Simulation summary

Within DFT-r2SCAN, the (001) surface of Sr3B2S6 (C2/c) is found to have a surface energy of 0.32 J/m2.

Nb₃Ir₄Ga (P4/mmm) was studied in DFT-r2SCAN, where its interband ε2 (0.5 eV) equals 46, its interband ε2 (0.75 eV) equals 29, its interband ε2 (1 eV) equals 18, its interband ε2 (1.25 eV) equals 11, its interband ε2 (1.5 eV) equals 12 and its interband ε2 (2 eV) equals 25.

Cu2AsSeS2 (Cmc21) was studied in DFT-r2SCAN, where its quadrupole coupling size (As) equals 100 MHz, its highest NQR line (As) equals 50.7 MHz, its field gradient Vzz (Se) equals 30.9 ×10²¹ V/m², its field gradient's asymmetry (Se) equals 0.21, its field gradient Vzz (S) equals 12.4 ×10²¹ V/m² and its field gradient's asymmetry (S) equals 0.20.

BeSnAsP (Cc) was studied in r2SCAN+rVV10, where its bulk modulus equals 75 GPa.